Simulation summary

## Pb2CN2BrCl (#8)
r²SCAN results
mean distance from Cl to its 14 nearest neighbours: 3.491 Å
mean distance from Br to its 14 nearest neighbours: 3.563 Å